formula, space group, theory, result
ScZrRuCo, No. 99, HSE06, stiffness matrix element C13 71.97 GPa; stiffness matrix element C33 300.7 GPa; stiffness matrix element C44 73.69 GPa; polycrystalline Poisson's ratio ν (Hill average) 0.278; isotropic aggregate VP 5.908 km s⁻¹; transverse wave speed cT in a polycrystalline solid 3.278 km s⁻¹
HfZrIr₂Co₂In₂, No. 115, r2SCAN, stiffness matrix element C13 142.9 GPa; stiffness matrix element C33 241.2 GPa; stiffness matrix element C44 100.7 GPa; largest local spin magnetic moment μ_spin 1.399 μ_B; local orbital moment on the most magnetic species 0.035 μ_B; polycrystalline Poisson's ratio ν (Hill average) 0.312
RuAu, No. 129, PBEsol, stiffness matrix element C13 169.6 GPa; stiffness matrix element C33 278.4 GPa; stiffness matrix element C44 64.89 GPa; polycrystalline Poisson's ratio ν (Hill average) 0.340; isotropic aggregate VP 4.496 km s⁻¹; transverse wave speed cT in a polycrystalline solid 2.212 km s⁻¹
Hf₂CS, No. 166, PBEsol, stiffness matrix element C13 112.3 GPa; stiffness matrix element C33 296.1 GPa; stiffness matrix element C44 118.6 GPa; Drude plasma energy ħω_p averaged over directions 3.611 eV; free-carrier plasma energy in the ab plane 4.249 eV; basal-plane ρλ 15.62 10⁻¹⁶ Ω m²
tricalcium aluminate, No. 139, HSE06, stiffness matrix element C13 64.91 GPa; stiffness matrix element C33 274.0 GPa; stiffness matrix element C44 79.13 GPa; polycrystalline Poisson's ratio ν (Hill average) 0.277
BeMg₃S₂Te₂, No. 160, r2SCAN, stiffness matrix element C13 30.80 GPa; stiffness matrix element C33 97.65 GPa; stiffness matrix element C44 14.84 GPa; polycrystalline Poisson's ratio ν (Hill average) 0.324; isotropic aggregate VP 4.871 km s⁻¹; transverse wave speed cT in a polycrystalline solid 2.485 km s⁻¹